Computed values

Compound	Symmetry	Method	Result	expt.
Bi2MnSe4	C2/m	r²SCAN+rVV10	largest sphere-integrated spin magnetic moment 4.39 μ_B	-
LaFeGeSi	P2_1/m	r²SCAN	largest sphere-integrated spin magnetic moment 2.02 μ_B	-
WCoPt2	I4/mmm	r²SCAN	largest sphere-integrated spin magnetic moment 1.72 μ_B	-
CaMnZr2N4	Cmcm	r²SCAN	largest sphere-integrated spin magnetic moment 3.05 μ_B	-
CoNi3Al4	P4/mmm	r²SCAN	largest sphere-integrated spin magnetic moment 0.71 μ_B	-
NH4VBr3	P6_3	r²SCAN+U+rVV10	largest sphere-integrated spin magnetic moment 2.54 μ_B; relative energy of the lowest-lying non-altermagnetic spin structure (lowest altermagnet taken as zero) -0.6 meV per magnetic atom	-
Sr2PaS4	Pbam	r²SCAN+rVV10	largest sphere-integrated spin magnetic moment 0.92 μ_B	-
ZrCoZn4	Pmma	r²SCAN	largest sphere-integrated spin magnetic moment 0.80 μ_B	-
RuPO4	Cmcm	r²SCAN	largest sphere-integrated spin magnetic moment 0.60 μ_B; average spin splitting within 1 eV below the valence band maximum 0.009 eV; mean spin splitting ⟨ΔEs⟩ of the empty bands (lowest 1 eV) 0.023 eV; relative energy of the lowest-lying non-altermagnetic spin structure (lowest altermagnet taken as zero) 0.8 meV per magnetic atom	-
Cr2PdPt9	P4/mmm	r²SCAN	largest sphere-integrated spin magnetic moment 3.13 μ_B	-
Sr2MnTaO6	C2/m	r²SCAN+U	largest sphere-integrated spin magnetic moment 3.34 μ_B	-
Ca3Y	P-6m2	r²SCAN	largest sphere-integrated spin magnetic moment 0.27 μ_B	-
Ti3Pd4Au	Pmma	r²SCAN	largest sphere-integrated spin magnetic moment 0.69 μ_B; relative energy of the lowest-lying non-altermagnetic spin structure (lowest altermagnet taken as zero) -32 meV per magnetic atom	-
Hf2NbMn	P4/mmm	r²SCAN	largest sphere-integrated spin magnetic moment 3.67 μ_B	-
infinite-layer CaCuO2	-	r²SCAN	largest sphere-integrated spin magnetic moment 0.47 μ_B	ordered moment 0.51 μB (for Cu)
CaFe2AsN	Cmcm	r²SCAN	largest sphere-integrated spin magnetic moment 2.48 μ_B; relative energy of the lowest-lying non-altermagnetic spin structure (lowest altermagnet taken as zero) -225 meV per magnetic atom	-
VS2	P-6m2	r²SCAN+rVV10	largest sphere-integrated spin magnetic moment 0.92 μ_B	-
NiFeSnO4	Imma	r²SCAN+U	largest sphere-integrated spin magnetic moment 3.33 μ_B; relative energy of the lowest-lying non-altermagnetic spin structure (lowest altermagnet taken as zero) -13 meV per magnetic atom	-
La2MgCo2	Immm	r²SCAN	largest sphere-integrated spin magnetic moment 1.41 μ_B	-
Eu2Os3B5	C2	r²SCAN	largest sphere-integrated spin magnetic moment 6.61 μ_B; relative energy of the lowest-lying non-altermagnetic spin structure (lowest altermagnet taken as zero) -22 meV per magnetic atom	-
MoFeB	Pmma	r²SCAN	largest sphere-integrated spin magnetic moment 2.11 μ_B; relative energy of the lowest-lying non-altermagnetic spin structure (lowest altermagnet taken as zero) -49 meV per magnetic atom	-
URh2Ge2	P4/nmm	r²SCAN	largest sphere-integrated spin magnetic moment 2.45 μ_B	-
NaFeCl4	P2_12_12_1	r²SCAN+U+rVV10	largest sphere-integrated spin magnetic moment 3.91 μ_B; average spin splitting within 1 eV below the valence band maximum 0.009 eV; mean spin splitting ⟨ΔEs⟩ of the empty bands (lowest 1 eV) 0.00 eV; relative energy of the lowest-lying non-altermagnetic spin structure (lowest altermagnet taken as zero) 1.0 meV per magnetic atom	-
CeRuSi2	P21/m	r²SCAN	largest sphere-integrated spin magnetic moment 0.81 μ_B	-